Computed values

[r²SCAN] HfTi4Se8 in R-3m: Fermi-level density of states g(EF) in the presence of SOC = 0.46 per eV per atom
[r2SCAN+rVV10] film of Ca(100) [Fm-3m] on Ir(100) [Fm-3m]: ideal work of separation = 3.68 J/m², shortest nearest-neighbor distance across the interface = 2.98 Å, ΔΦ (Ca relative to Ir) = -2.86 eV
[r2SCAN+rVV10 with HSE06 band edges] NbN(10-10) [P-6m2] on an AlInN2(010) [Pmc2_1] [wurtzite (10-10)] substrate (remark: this method failed a lab check: a barrier's change between two metals on one substrate): electron Schottky barrier = 0.04 eV, hole Schottky barrier = 2.48 eV
[r²SCAN] AlGe2 in Pmma: volume = 20.7 Å^3/atom
[r²SCAN] La2Cu3Si in Pmm2, no. 25: density of states within about 0.2 eV of the Fermi energy = 0.543 states/eV per atom, Hill shear modulus = 19.94 GPa, VRH-averaged elastic modulus E = 55.08 GPa, Poisson's ratio (Hill) = 0.381, polycrystalline longitudinal elastic wave velocity vl = 4.004 km/s, transverse sound velocity vt of the polycrystalline aggregate = 1.756 km/s
[r²SCAN] PrNi2In in Pmma: electronic DOS at the Fermi energy = 0.55 per eV per atom
[r²SCAN] CaCu3Ni4O12 in Im-3, (100) surface: surface energy γ = 1.97 J/m²
[r2SCAN+rVV10] film of La(0001) [P6_3/mmc] on Bi(0001) [R-3m]: ideal work of separation = 2.27 J/m², shortest nearest-neighbor distance across the interface = 3.13 Å, ΔΦ (La relative to Bi) = -0.787 eV